DFT results

| crystal | space group | system | functional | E_vac − E_CBM [eV] |
|---|---|---|---|---|
| schafarzikite-type MnSb2O4(110) slab | - | O termination above Sb and O, from the bulk band edges | r2SCAN+U | 3.8 |
| tetragonal GaMg2AgS4(001) slab | I-42m | half a layer of Mg termination above 2 S, from the bulk band edges | HSE06 | 4.6 |
| NaLiTa2S4 | P-3m1 | (11-20) surface, 8.3 Å film | r2SCAN | 3.5 |
| monoclinic InAgTeSe(11-1) slab | Cc | Ag termination above Se and Ag, from the bulk band edges | r2SCAN+rVV10 | 4.9 |